[AM05] Si1 Ti3 [Pmmn]: cell volume (Z = 2) = 120.6 Å³
[DFT-r2SCAN] Pb2 Sr1 Te3 [P-3m1]: unit cell volume (Z = 1) = 216.2 Å³
[DFT-r2SCAN] Cu1 Ni9 Ta2 [P4/mmm]: cell volume V (Z = 1) = 138.7 Å³
[DFT-r2SCAN] Ge1 Na2 O24 P6 Sb2 Sr1 [C2/m]: unit-cell volume = 907.9 Å³, number of formula units Z = 2